Computed values

rock salt tin arsenide [Fm-3m] | GGA-PBE | cell volume V: 195.5 Å³ | number of atoms in the cell: 8
GaAl2BBi4 [P3m1] | GGA-PBE | cell volume V: 241.7 Å³ | number of atoms in the cell: 8 | volume per atom: 30.21 Å³
hafnium silicate [F-43m] | RPBE | cell volume V (24 atoms): 570.2 Å³ | volume per atom: 23.76 Å³
SrBiCuS2Se [Cmcm] | r²SCAN | cell volume V: 577.4 Å³ | number of atoms in the cell: 24
PbSn2Se3 [C2/m] | GGA-PBEsol (remark: doubtful: it relaxed to a cell whose proportions differ from the given one's by over 8%) | cell volume V (Z = 2): 323.7 Å³
GdNiO2 [P4/mmm] | GGA-PBEsol | cell volume V: 46.02 Å³ | number of formula units Z: 1
NaUO2Cl2 [Amm2] | r2SCAN+U | cell volume V: 285.2 Å³ | number of atoms in the cell: 12
Sr4SnN4 [P-1] | r2SCAN+rVV10 | cell volume V: 343.8 Å³ | number of formula units Z: 2
V3Co3AsP [C2] | GGA-PBE | cell volume V (32 atoms): 393.9 Å³ | volume per atom: 12.31 Å³
CuScTe2 [R3m] | r²SCAN | cell volume V (hexagonal axes): 361.5 Å³ | number of formula units Z: 3
hcp Cd [P63/mmc] | SevenNet-l3i5 (machine-learned potential) | cell volume V: 46.10 Å³ | number of atoms in the cell: 2
BaPdF4 [P4/mbm] | r2SCAN+rVV10 | cell volume V: 204.4 Å³ | number of formula units Z: 2 | volume per atom: 17.03 Å³
HfNi6Ge [P-6m2] | r2SCAN+rVV10 | cell volume V (8 atoms): 93.79 Å³
TlVN2 [Fd-3m] | r²SCAN | cell volume V (Z = 8): 555.8 Å³
Cu2ZnTiS4 [I-4] | AM05 | cell volume V (16 atoms): 296.1 Å³
Cd6ZnSe7 [R3m] | GGA-PBEsol | cell volume V (hexagonal axes): 1146 Å³ | number of formula units Z: 3